| Crystal | Space group | System | Theory | Remark | Result |
|---|---|---|---|---|---|
| crystalline W3MoN4 on top of a-HfO2, with 2 interfacial O atoms per nm² | - | - | r²SCAN | a learned potential made the glass | metal work function after separation from the dielectric 5.037 eV; work of separation W_sep without relaxation 3.377 J/m^2 |
| BeAg2SnTe4 | I-4 | - | r²SCAN | - | density ρ 5.844 g/cm³; average nearest-neighbor distance 2.584 angstrom; unit cell dimension a 6.347 angstrom; lattice parameter c 12.05 angstrom; mean interatomic distance between silver and its 4 nearest neighbouring atoms 2.793 angstrom |
| CaSc2Ni9 | R-3m | - | r²SCAN | - | unsigned quadrupole coupling constant (QCC) of Sc 4.53 MHz; highest NQR transition frequency for Sc 0.970 MHz |
| GdYW2Si2C | Cm | - | r²SCAN | - | nearest-neighbour W–C distance 2.01 angstrom; Si–Si nearest-neighbor distance 2.48 angstrom; nearest-neighbour Y–C distance 2.61 angstrom; nearest-neighbour Gd–C distance 2.63 angstrom |
| Sr3Mn2RhO9 | P-3m1 | - | r2SCAN+U | - | Mn 3d orbital occupancy per atom 4.8; occupied Mn 3d band centre relative to EF -4.51 eV; Rh 4d orbital occupancy per atom 6.8; occupied Rh 4d band centre relative to EF -4.09 eV; O 2p orbital occupancy per atom 5.1; occupied O 2p band centre relative to EF -3.17 eV |
| ZnNi2Se3 | P-3m1 | - | HSE06 | - | calculated band gap 0.0 eV |
| Sc4MnZn3 | P4/mmm | - | r²SCAN | - | nearest-neighbour Sc–Zn distance 2.89 angstrom; nearest-neighbour Sc–Mn distance 2.91 angstrom |
| PdAl3 | P21/m | - | r²SCAN | - | nearest-neighbour Pd–Al distance 2.59 angstrom |
| Ca2MgNi3As4 | P-4m2 | - | r²SCAN | - | position of the reflectivity dip 580 nm; reflectance R(λ_dip) 24 % |
| RaAg2O4 | I4_1/a | - | r²SCAN | - | average electron effective mass 15.00 mₑ |
| MnPd7Sb2 | I4/mmm | - | r²SCAN | - | unsigned quadrupole coupling constant (QCC) of Sb 104 MHz; highest NQR transition frequency for Sb 31.3 MHz |
| monoclinic ZrO2 | P21/c | Mg on Zr's site, in the growth that favours it most | r2SCAN with HSE06 band edges | further charges may be stable | formation energy (charge 0, Fermi level at VBM) 3.20 eV; formation energy (charge -2, Fermi level at VBM) 5.71 eV |
| BaNiSn3 | I4mm | (1 0 1) surface, Ba-terminated, with Sn and Sn beneath | r²SCAN | - | WF 1.9 eV |
| wolframite-type gallium orthotantalate | - | Ga_Ta | HSE06 | further charges may be stable | charge-state transition level (2+/3+) referenced to the VBM 1.06 eV; charge-state transition level (2+/3+) under the CBM 4.13 eV; charge-state transition level (+/2+) referenced to the VBM 1.35 eV; charge-state transition level (+/2+) under the CBM 3.83 eV; charge-state transition level (-/+) referenced to the VBM 1.46 eV; charge-state transition level (-/+) under the CBM 3.73 eV |
| hexagonal YCu5 (10-10)/hexagonal Ru (10-11) interface | - | - | r2SCAN+rVV10 | - | work per unit area to separate the interface into two free surfaces 3.94 J/m^2; shortest interatomic distance across the interface 2.43 angstrom; work function difference (YCu5 minus Ru) -1.63 eV |
| Ti4FeRu3 | Pmmm | - | r²SCAN | - | Ti 3d orbital occupancy per atom 2.8; occupied Ti 3d band centre relative to EF -2.57 eV; Fe 3d orbital occupancy per atom 6.9; occupied Fe 3d band centre relative to EF -1.87 eV; Ru 4d orbital occupancy per atom 7.4; occupied Ru 4d band centre relative to EF -3.02 eV |
| Ce5AcN6 | C2/m | - | HSE06 | - | calculated band gap 0.0 eV |
| La2Pd3ZnSb4 | P-4m2 | - | r²SCAN | - | density of states at the Fermi level 0.27 per eV per atom |
| nickel monotelluride (NiTe) | - | 2D sheet | N12-SX | - | WF 4.8 eV |
| Ce3Pb2Sn5 | Cmmm | - | r²SCAN | - | plasma frequency ωp 3.43 eV; RMS Fermi velocity 4.67 ×10⁵ m/s; ρ0λ product 22.0 ×10⁻¹⁶ Ω m²; min. plasma freq. 2.83 eV; maximum Drude plasma frequency 3.90 eV; ρλ along the most favorable axis 18.2 ×10⁻¹⁶ Ω m² |
| CaMgGa6 | Pmm2 | - | r²SCAN | - | unsigned quadrupole coupling constant (QCC) of Mg 1.46 MHz; highest NQR transition frequency for Mg 0.437 MHz |
| Sr2GeN2 | Cmce | - | r2SCAN + SOC | The undoped crystal's own electrons and holes change the coefficient by 10 μV/K or more up to 10²⁰ per cm³ at 300 K, up to 10²⁰ at 600 K and up to 10²⁰ at 900 K, and the second set's often at heavier doping and lower temperature too. Those values, of which some even have their sign reversed, hang on the overlap, and on giving electrons and holes the same relaxation time. r2SCAN can close a real gap. HSE06 gives these bands a gap of 0.01 eV | Seebeck coefficient at zero doping and 600 K with 1/τ(E) ∝ DOS(E) -5 μV K⁻¹; Seebeck coefficient at zero doping and 900 K with 1/τ(E) ∝ DOS(E) -13 μV K⁻¹ |
| Mg2ZnSb2 | P3m1 | - | r²SCAN | - | ε∞ 14.5; ε_ion 19.3; RI 3.81; birefringence 0.127; reflectance R (hν < Eg) 0.341; high-frequency polarizability α∞ 24.1 Å³ per formula unit |
| In2STe2 | Imm2 | - | PET-OMAD-S (machine-learned potential) | - | volume 32 Å^3/atom |
| hexagonal CdS (0001)A/rhombohedral MoS2 (0001) interface | - | - | r2SCAN+rVV10 | - | work per unit area to separate the interface into two free surfaces 0.35 J/m^2; shortest interatomic distance across the interface 3.14 angstrom; interface dipole Δ 0.32 eV |
| orthorhombic palladium disulfide | - | negative charge carriers (e⁻) | HSE06 + SOC | - | maximum S²σ/τ at 300 K 15 ×10¹⁰ W/(m K² s); maximum S²σ/τ at 600 K 43 ×10¹⁰ W/(m K² s); maximum S²σ/τ at 900 K 66 ×10¹⁰ W/(m K² s) |
| R-3m RbNdSe2(0001) on Cmcm Al2TiO5(011) | - | - | r2SCAN+rVV10 | - | work per unit area to separate the interface into two free surfaces 0.212 J/m^2; shortest interatomic distance across the interface 3.00 angstrom; interface dipole Δ -1.70 eV |
| stannite copper cadmium germanium selenide | - | - | r2SCAN+rVV10 | - | crystal elongation from the Wulff construction 1; flatness of the minimum-surface-energy crystal shape 1.35; area-weighted mean surface energy from the Wulff construction 0.57 J/m^2; formation energy ΔEf for a 5 nm crystallite -0.297 eV per atom; Wulff crystal sphericity 0.94; contribution of {001} to the surface area of the equilibrium crystal shape (ECS) 19.5 % |
| MnFe2Al3 | - | (101) surface slab, thickness ≈ 8 Å, indexed as {310} in the underlying cubic cell, In substituted for the outermost Al | optB86b-vdW | - | average DOS within approximately ±0.2 eV of the Fermi level 1.084 states/eV per atom; spin polarization near the Fermi level -52.47 %; max. atomic spin moment ms 2.724 μ_B |
| Rh4Pd2Sn2B | I4/mmm | - | r²SCAN | - | unscreened free-carrier plasma energy ħω_p 2.36 eV; lowest bare plasma energy over all polarisations 1.86 eV; lowest plasmon frequency 17.70 eV; Q_LSP (−ε′/ε″) at 633 nm 0.26; solar-weighted absorptance of an optically thick sample 37 %; VLT (10 nm film) 21 % |
| beta-quartz-type beryllium difluoride | - | holes | r2SCAN + SOC | The holes are so heavy that they may hop rather than move in bands, which the calculation assumes | S (900 K, doping 1e+18 cm⁻³) 917 μV K⁻¹; S (900 K, doping 1e+19 cm⁻³) 719 μV K⁻¹; S (900 K, doping 1e+20 cm⁻³) 521 μV K⁻¹; S (900 K, doping 1e+21 cm⁻³) 321 μV K⁻¹ |
| Ni4Zn5Ga | C2/m | - | r²SCAN | - | CIE L* 80; CIE a* 1; yellowness (b*) 14; metric chroma C*ab 14 |